| formula | space group | functional | remark | highest-frequency Γ mode without LO–TO splitting [cm-1] |
|---|---|---|---|---|
| tetragonal InTe | I4/mcm | r2SCAN+rVV10 | has imaginary modes; without LO-TO splitting | 189 |